[r²SCAN+rVV10] amorphous Sn70Si21Ga9 oxide (remark: a learned potential made the glass; this method failed its lab check; its conductivities tend to be low): Allen-Feldman thermal conductivity (100 K) = 0.377 W/(m K), Allen-Feldman thermal conductivity (150 K) = 0.492 W/(m K), Allen-Feldman thermal conductivity (200 K) = 0.570 W/(m K), Allen-Feldman thermal conductivity (250 K) = 0.623 W/(m K), Allen-Feldman thermal conductivity (400 K) = 0.708 W/(m K), Allen-Feldman thermal conductivity (500 K) = 0.735 W/(m K)